First-principles data

HfZn3 (space group No. 194) was studied in PBEsol, where its ρab (phonon-limited, 300 K) equals 34.25 μΩ cm, its c-axis resistivity due to electron-phonon scattering at 300 K equals 35.89 μΩ cm, its λ equals 0.643 and its electron mean free path (EMFP) at 300 K equals 4.763 nm.
In the lab, KAl3(SO4)2(OH)6 (R-3m) shows a = 6.96, c = 17.41 Å (alunite). Within rVV10, KAl3(SO4)2(OH)6 (space group R-3m) is found to have an a-axis lattice constant of 7.048 Å and a lattice parameter c of 17.187 Å.
Within HSE06 + SOC, electron carriers in Ba3Hf2O5S2 (space group No. 139) is found to have a thermopower S with 1e+18 carriers/cm³ at 600 K of -624 μV K⁻¹, a thermopower S with 1e+19 carriers/cm³ at 600 K of -426 μV K⁻¹, a thermopower S with 1e+20 carriers/cm³ at 600 K of -233 μV K⁻¹ and a thermopower S with 1e+21 carriers/cm³ at 600 K of -86 μV K⁻¹.
Within r2SCAN, SrB2S4 (space group No. 14) is found to have an elastic stiffness constant C11 of 84.8 GPa, an elastic stiffness constant C12 of 34.3 GPa, an elastic stiffness constant C13 of 31.0 GPa, an elastic stiffness constant C22 of 111 GPa, an elastic stiffness constant C23 of 30.8 GPa and an elastic stiffness constant C33 of 92.6 GPa.
Holes in YSeS (space group No. 71) was studied in r²SCAN + SOC (remark: The undoped crystal's own electrons and holes change the coefficient by 10 μV/K or more up to 10¹⁸ per cm³ at 600 K and up to 10²⁰ at 900 K, and the second set's often at heavier doping and lower temperature too. Those values, of which some even have their sign reversed, hang on the gap, and on giving electrons and holes the same relaxation time. r2SCAN usually makes a gap too narrow. HSE06 gives these bands a gap of 1.24 eV), where its thermopower S with 1e+18 carriers/cm³ at 900 K equals -333 μV K⁻¹, its thermopower S with 1e+19 carriers/cm³ at 900 K equals 1 μV K⁻¹, its thermopower S with 1e+20 carriers/cm³ at 900 K equals 324 μV K⁻¹ and its thermopower S with 1e+21 carriers/cm³ at 900 K equals 145 μV K⁻¹.
Within a learned potential, on a structure that the potential relaxed and DFT didn't, Pt6Zn2InSi8 (space group No. 160) is found to have a MLIP-relaxed volume (no DFT relaxation) of 16.60 Å^3/atom, a MLFF formation energy E_form of the MLFF-optimised structure without DFT re-optimisation of -0.429 eV per atom and an energy relative to competing phases from a machine-learning potential, on a geometry optimized with the potential but not with DFT of 67 meV per atom.
ordered IrGa0.75Al0.25 (space group No. 123) was studied in PBEsol, where its electronic DOS in a window of about ±0.2 eV centered on the Fermi energy equals 0.355 states/eV per atom.
Within MACE-MPA-0 (machine-learned potential), SrZnOTe (space group No. 186) is found to have a C44 of 15.63 GPa, a Poisson's ratio (Voigt–Reuss–Hill average) of 0.291, a polycrystalline longitudinal sound velocity of 3.680 km s⁻¹, a polycrystalline shear wave velocity of 1.996 km s⁻¹ and an elastic Debye temperature θD of 229.9 K.